First-principles data

compound & symmetry & functional & result \\
\hline
Pt$_{5}$Mn & Cmmm & HSE03 & cell volume 181.5 Å³; number of formula units Z 2; volume per atom 15.12 Å³ \\
InHgTlBr$_{3}$Cl$_{3}$ & P1 & PBEsol & cell volume (9 atoms) 288.2 Å³; volume per atom 32.02 Å³ \\
α-titanium & P6$_{3}$/mmc & r2SCAN & cell volume (2 atoms) 34.60 Å³ \\
Ta$_{4}$Nb$_{2}$Zr$_{2}$SiGe$_{3}$ & I4mm & PBEsol & cell volume 418.2 Å³; number of formula units Z 2 \\
SnNi$_{14}$Ti & P4/mmm & r2SCAN & cell volume 180.6 Å³; number of formula units Z 1; volume per atom 11.29 Å³ \\
YZr2Ta3C6 & C2/m & r2SCAN & cell volume (Z = 2) 296.4 Å³ \\
HgNaPS$_{4}$ & I-4 & r2SCAN & cell volume (14 atoms) 374.9 Å³ \\
SnPt3S4Se4 & Cm & rVV10 & cell volume (24 atoms) 535.1 Å³; volume per atom 22.30 Å³ \\
gold (Au) & R-3m & MACE-MPA-0 (machine-learned potential) & cell volume (hexagonal axes) 162.8 Å³; number of atoms in the cell 9 \\
NaZnSb & P4/nmm & PBE & cell volume (Z = 2) 149.9 Å³ \\
SnAg$_{4}$Sc & F-43m & r2SCAN-L & cell volume 478.9 Å³; number of atoms in the cell 24 \\
AgCuPuS3 & P-1 & r2SCAN & cell volume 291.8 Å³; number of atoms in the cell 12; volume per atom 24.32 Å³ \\